| crystal | space group | method | remark | result |
|---|---|---|---|---|
| cubic LaAgZn<sub>2</sub> | #225 | DFT-r2SCAN | - | cell volume V 331.1 Å³; number of formula units Z 4 |
| monoclinic ScAl<sub>2</sub>N<sub>3</sub> | #8 | DFT-PBE | - | cell volume V (Z = 4) 283.4 Å³ |
| orthorhombic ScSe | #63 | DFT-PBEsol | - | cell volume V (16 atoms) 315.6 Å³ |
| trigonal ordered TaSi<sub>0.5</sub>Ge<sub>1.5</sub> | #156 | DFT-HSE06 | - | cell volume V 138.3 Å³; number of atoms in the cell 6; volume per atom 23.06 Å³ |
| Ba3Cu6Si2Ge | C2/m | HISS | - | cell volume V (24 atoms) 524.4 Å³ |
| monoclinic Na<sub>2</sub>AgNpS<sub>4</sub> | #10 | DFT-r2SCAN | - | cell volume V 173.4 Å³; number of formula units Z 1; volume per atom 21.67 Å³ |
| orthorhombic ZrV<sub>2</sub>P | #63 | DFT-r2SCAN | - | cell volume V (16 atoms) 242.6 Å³ |
| LiFeO2 | Pmmn | r2SCAN+U | - | cell volume V 72.40 Å³; number of atoms in the cell 8; volume per atom 9.050 Å³ |
| RhCoNi2Ag2 | P1 | DFT-r2SCAN | doubtful: it relaxed to a cell whose proportions differ from the given one's by over 8% | cell volume V (Z = 1) 81.72 Å³; volume per atom 13.62 Å³ |
| cubic NaAu<sub>3</sub>MnTe<sub>4</sub> | #215 | DFT-r2SCAN | - | cell volume V (Z = 1) 271.9 Å³; volume per atom 30.21 Å³ |
| B2 PdLi | - | optB88-vdW | - | cell volume V 26.67 Å³; number of atoms in the cell 2 |
| half-Heusler MnCuSb | - | r2SCAN+rVV10 | - | cell volume V (12 atoms) 222.1 Å³; volume per atom 18.51 Å³ |
| hexagonal ZrReSi | #189 | DFT-PBEsol | - | cell volume V 141.7 Å³; number of atoms in the cell 9 |
| tetragonal Cs<sub>2</sub>PbCl<sub>2</sub>At<sub>2</sub> | #139 | DFT-r2SCAN | - | cell volume V (Z = 2) 639.8 Å³ |
| tetragonal ordered ScP<sub>0.5</sub>Sb<sub>0.5</sub> | #123 | DFT-HSE06 | - | cell volume V (4 atoms) 88.24 Å³ |
| tetragonal Ba<sub>4</sub>SnP | #123 | PET-MAD-S 1.6 (machine-learned potential) | - | cell volume V 256.7 Å³; number of atoms in the cell 6; volume per atom 42.78 Å³ |
| trigonal ScInCrWO<sub>8</sub> | #156 | SevenNet-l3i5 (machine-learned potential) | - | cell volume V 219.2 Å³; number of formula units Z 1 |
| cubic K<sub>3</sub>OI | #221 | DFT-PBEsol | - | cell volume V (Z = 1) 146.2 Å³ |
| hexagonal GaAs | #194 | revTPSS | - | cell volume V 75.30 Å³; number of atoms in the cell 4 |
| hexagonal BiTeCl | #186 | DFT (LDA) | - | cell volume V 183.3 Å³; number of atoms in the cell 6 |
| tetragonal TbB<sub>4</sub> | #127 | DFT-r2SCAN | - | cell volume V 203.4 Å³; number of formula units Z 4 |
| zinc-blende InP | - | DFT-PBEsol | - | cell volume V (Z = 4) 202.6 Å³; volume per atom 25.33 Å³ |
| trigonal VSiF<sub>6</sub> | #149 | r2SCAN+U | - | cell volume V 87.12 Å³; number of atoms in the cell 8; volume per atom 10.89 Å³ |
| orthorhombic RhIrO<sub>4</sub> | #65 | DFT-PBE | - | cell volume V 129.8 Å³; number of atoms in the cell 12 |